First-principles data

When V_Se in CuKSe3Zr (No. 63) (Wyckoff site 8f, x = 0, y = 0.38, z = 0.55, optimal growth conditions for forming this defect) is calculated with r²SCAN with HSE06 band edges (remark: further charges may be stable), the defect formation energy at the valence band maximum (q = +2) is 0.32 eV.